Q: What does PET-OMat-S (machine-learned potential) give for Cu2AlGaSe4 (space group I-4)?
A: The lowest optical phonon frequency at Γ (imaginary shown as negative) is 58.38 cm^-1.

Q: What does r2SCAN+rVV10 give for the bcc W (100)/cubic ScAl₃ (100) interface?
A: The work of separation (WoS) is 4.57 J/m², the shortest distance across the interface is 2.49 Å and the contact potential difference is -0.0223 eV.